Computed values

monoclinic HfZrTiS₆ in No. 8 was studied in PET-OMAD-S+D3(BJ) (machine-learned potential), where its unit cell volume equals 346.1 Å³ and its number of formula units Z equals 2. Within rVV10, TaNbI6Br2 in C2 is found to have a cell volume (20 atoms) of 691.1 Å³. Within PET-OMat-S (machine-learned potential), rock-salt InN in Fm-3m is found to have a unit cell volume (Z = 4) of 104.8 Å³. HgTe in F-43m was studied in PET-MAD-S 1.6 (machine-learned potential), where its conventional cell volume equals 284.7 Å³ and its number of atoms in the cell equals 8. Within PBE, HgF2 in Fm-3m is found to have a unit cell volume of 180.5 Å³ and a number of formula units Z of 4. MgPd in P4/mmm was studied in r2SCAN, where its cell volume V (2 atoms) equals 31.34 Å³ and its volume per atom equals 15.67 Å³. Within PBEsol, BaSrZr2O6 in P4/mmm is found to have a unit cell volume of 144.2 Å³ and a number of formula units Z of 1. tetragonal Zr₂Ni₂AlBi in No. 122 was studied in r2SCAN, where its cell volume equals 451.4 Å³ and its number of formula units Z equals 4. Within r2SCAN, tetragonal MgHfPd in P4/nmm, tetragonal is found to have a volume of the unit cell of 110.6 Å³ and a number of atoms in the cell of 6. cubic KLaTi$_2$O$_6$ in Fm-3m, cubic was studied in LDA, where its volume of the conventional unit cell (40 atoms) equals 457.8 Å³. Within SevenNet-l3i5 (machine-learned potential), La2Pt3Si in Pmm2 is found to have a conventional cell volume (Z = 1) of 135.5 Å³. Within vdW-DF3-opt1, orthorhombic dibarium silicide (Ba$_2$Si) in Pnma, orthorhombic is found to have a conventional cell volume of 438.2 Å³ and a number of formula units Z of 4. Within r²SCAN+U+rVV10, CoThI6 in R-3 is found to have a unit cell volume (hexagonal axes) of 924.2 Å³ and a number of formula units Z of 3. Within PET-OMAD-S (machine-learned potential), monoclinic Ga$_2$Al$_3$P$_3$As$_2$ in Cm, monoclinic is found to have a unit cell volume of 425.4 Å³, a number of formula units Z of 2 and a volume per atom of 21.27 Å³. Within r²SCAN+rVV10, Ba3Hg2P4 in C2/m is found to have a conventional cell volume (Z = 2) of 492.3 Å³ and a volume per atom of 27.35 Å³. Within PBEsol, BeCdZn2Te4 in R3m is found to have a cell volume V (hexagonal axes) of 669.9 Å³ and a number of atoms in the cell of 24.